r²SCAN+rVV10 predicts that Sr2GeI6 [R-3m] has a formation energy from the elements of -1.36 eV atom⁻¹.
DFT-r2SCAN gives KSrZr2O6 (potassium strontium zirconium oxide) [P4/mmm] an electronic DOS in a window of about ±0.2 eV centered on the Fermi energy of 0.553 states/eV per atom.
r²SCAN+D3(BJ) predicts that HgO (mercury oxide) [P3_221] (ε_[0001] = +0.8%, uniaxial) has a lowest optical phonon frequency at Γ (imaginary shown as negative) of 38.88 cm⁻¹.
r²SCAN+rVV10 gives Pm-3m ZrRu(110) on P-4m2 AlInP2(112) [zincblende (110)] a shortest interatomic distance across the interface of 2.42 Å and an interface dipole Δ of -0.14 eV.
r²SCAN+U gives BiMnRuO6 (bismuth manganese ruthenium oxide) [P4_2nm] a PDOS(E_F) of bismuth 6s orbitals per eV per atom of Bi of 0.065, a PDOS(E_F) of bismuth 6p orbitals per eV per atom of Bi of 0.005, a PDOS(E_F) of manganese 3d orbitals per eV per atom of Mn of 0.10, a PDOS(E_F) of ruthenium 4d orbitals per eV per atom of Ru of 0.085 and a PDOS(E_F) of oxygen 2p orbitals per eV per atom of O of 0.047.
DFT-r2SCAN gives intermetallic Zr2Zn2Ga [Cmmm] an elastic constant C11 of 206 GPa, an elastic constant C12 of 68.9 GPa, an elastic constant C13 of 86.7 GPa, an elastic constant C22 of 205 GPa, an elastic constant C23 of 78.0 GPa and an elastic constant C33 of 162 GPa.
r²SCAN+D4 predicts that Ge2TeS [Pmc2_1] has a volume of 25.2 Å³ per atom.
r²SCAN+rVV10 gives amorphous Si26Al16O22N36 (remark: a learned potential made the glass) a harmonic lattice specific heat C_V at 100 K of 0.193 J/g·K, a harmonic lattice specific heat C_V at 150 K of 0.353 J/g·K, a harmonic lattice specific heat C_V at 200 K of 0.498 J/g·K, a harmonic lattice specific heat C_V at 250 K of 0.623 J/g·K, a harmonic lattice specific heat C_V at room temperature of 0.726 J/g·K and a harmonic lattice specific heat C_V at 400 K of 0.878 J/g·K.
r²SCAN+U+rVV10 predicts that K2MnBr4Cl2 [I4/mmm] has an effective mass of electrons of 0.91 m_e.
MACE-MPA-0 (machine-learned potential) predicts that TiNb6Ge [Amm2] has a lowest optical phonon frequency at Γ (imaginary shown as negative) of 94.60 cm⁻¹.
SevenNet-0 (machine-learned potential) gives intermetallic WNi2 [Immm] (under biaxial strain of +2% in the (001) plane) a lowest optical phonon frequency at Γ (imaginary shown as negative) of 132.4 cm⁻¹.
DFT-r2SCAN predicts that intermetallic Hf2VCo3 [R-3m] has a R(450 nm) of 61 %, a R(550 nm) of 60 %, a R(633 nm) of 56 % and a R(650 nm) of 57 %.
r²SCAN and HSE06 predicts that Sr2Cu(SeO3)2Cl2 [P21/c] has a high-frequency dielectric constant of 3.34, an ionic dielectric constant of 8.15, an optical index n of 1.83, a birefringence magnitude of 0.115, a reflectance in the transparent region below the gap of 0.086 and an electronic polarizability α_e of 22.2 Å³ per formula unit.
r²SCAN+rVV10 gives Ba4Ga4SnSe12 [P-421c] (at 600 K) a median MFP of heat-carrying phonons of 8.2 nm, a median v_g (heat carriers) of 1.5 km s⁻¹ and a median lifetime of heat-carrying phonons of 5.3 ps.
DFT-HSE06 predicts that the (010) surface plane of Cr2B (chromium boride) [Fddd] (5.5-Å-thick slab) has a work function of 3.99 eV. Experimentally, Cr2B (Fddd) has a work function of 2.46 eV (extrapolated to 0 K from linear high-temperature dependence).
DFT-r2SCAN gives intermetallic W2FeNi6 [C2/m] a Fe-projected spin moment magnitude from a calculation with spin-orbit coupling of 2.13 μ_B.
DFT-r2SCAN gives Ca2(SO3)(SO4) [P-1] a S 3p electron count per atom (filled states) of 1.6, an occupied S 3p band center relative to the valence band maximum of -6.15 eV, an O 2p electron count per atom (filled states) of 5.0 and an occupied O 2p band center relative to the valence band maximum of -3.89 eV.
DFT-r2SCAN gives intermetallic Y2Au4Al [R-3m] an EFG asymmetry parameter η at the Y site of 0.00, an Al-site V_zz of 3.04 ×10²¹ V/m², an EFG asymmetry parameter η at the Al site of 0.00, an Al quadrupolar coupling constant C_Q (absolute value) of 10.8 MHz and a highest pure quadrupole resonance frequency of aluminum of 3.23 MHz.
r²SCAN+rVV10 gives Y6Te5S [C2/m] a S-site V_zz of 0.43 ×10²¹ V/m², an EFG asymmetry parameter η at the S site of 0.13, a S quadrupolar coupling constant C_Q (absolute value) of 0.715 MHz and a highest pure quadrupole resonance frequency of sulfur of 0.358 MHz.
r²SCAN+U gives Ag2CrF5 (silver chromium fluoride) [Immm] an average Ag vibrational frequency ω_av of 87 cm⁻¹, an average Cr vibrational frequency ω_av of 337 cm⁻¹ and an average F vibrational frequency ω_av of 283 cm⁻¹.
DFT-r2SCAN predicts that Zr4C2SbTe [P-6m2] has a Te-site V_zz of 10.7 ×10²¹ V/m² and an EFG asymmetry parameter η at the Te site of 0.00.
DFT-r2SCAN gives Rb2TeBr5Cl [I4] a one-third of the trace of the high-frequency dielectric tensor of 3.641, an isotropically averaged refractive index n(λ → ∞) of 1.908 and a Δn (n_e − n_o) of -0.064.
PET-OMat-S (machine-learned potential) gives intermetallic CaAgBi [F-43m] a Hill-averaged shear modulus G_H of 22.16 GPa, a VRH Young's modulus of 57.11 GPa, an elastic stiffness c11 of 66.30 GPa, an elastic stiffness c12 of 34.42 GPa, an elastic stiffness c44 of 27.63 GPa and a Poisson's ratio (Hill) of 0.289.
DFT-r2SCAN gives intermetallic Ta5NbW4 [P4/mmm] a Nb-site V_zz of -1.00 ×10²¹ V/m², an EFG asymmetry parameter η at the Nb site of 0.00, a Nb quadrupolar coupling constant C_Q (absolute value) of 7.73 MHz and a highest pure quadrupole resonance frequency of niobium of 1.29 MHz.
DFT-r2SCAN gives Si2Ge3 [C2/m] (remark: without LO-TO splitting) a maximum zone-center phonon frequency (no LO-TO splitting) of 484 cm⁻¹.
DFT-HSE06 predicts that PtSiCSn [Pmm2] has a theoretical energy gap of 0.00 eV.
DFT-HSE06 gives the Lu–Lu complex (Lu_Hf–Lu_Hf) in monoclinic HfO2 [P2_1/c] (remark: the host may rearrange around Lu_Hf–Lu_Hf(0)) a (2−/0) level relative to the valence band maximum of 1.16 eV and a (2−/0) level's depth below the conduction band minimum of 4.53 eV.
r²SCAN+U predicts that NiCr2O7 (nickel chromium oxide) [P2_1/c] has a crystallographic density D_x of 3.08 g/cm³ and an E_compound − E_competing phases of 11 meV/atom.
r²SCAN with spin–orbit coupling gives negative charge carriers (e⁻) in In4B6O15 [R3] a peak thermoelectric power factor per relaxation time at room temperature of 3.1 ×10¹⁰ W/(m K² s), a peak thermoelectric power factor per relaxation time at 600 K of 8.4 ×10¹⁰ W/(m K² s) and a peak thermoelectric power factor per relaxation time at 900 K of 15 ×10¹⁰ W/(m K² s).
DFT-r2SCAN predicts that Ti2AlC MAX phase [P63/mmc] (spin-orbit: if heavy) has a ρ_ph(300 K) along the best-conducting direction (r2SCAN, SOC-corrected where applicable) of 8.37 μΩ-cm, a resistivity anisotropy ρ_max/ρ_min (r2SCAN, with any spin-orbit correction) of 3.95, a ρ_ph(77 K) from Ziman's resistivity formula of 0.66 μΩ-cm, a phonon-limited TCR at room temperature (r2SCAN, including any SOC correction) of 0.449 % per K, an electron Drude lifetime τ_D at room temperature from r2SCAN, with spin–orbit correction if any of 28.1 fs and a ħω_p (r2SCAN, incl. any SOC correction) of 3.95 eV.
DFT-r2SCAN gives intermetallic LaPd [Cmcm] a phonon energy at which the cumulative resistivity at 77 K reaches 50% of its total of 8.0 meV.
DFT-r2SCAN gives Sc2Co21B6 (scandium cobalt boride) [Fm-3m] an rms vibrational amplitude of scandium along a single axis at T = 0 K of 0.042 Å, an rms vibrational amplitude of cobalt along a single axis at T = 0 K of 0.039 Å and an rms vibrational amplitude of boron along a single axis at T = 0 K of 0.060 Å.